Simulation summary

DFT-r2SCAN gives La3CuO6 (P2/m) a mean bond length at the La site for 6-fold coordination of 2.471 angstrom.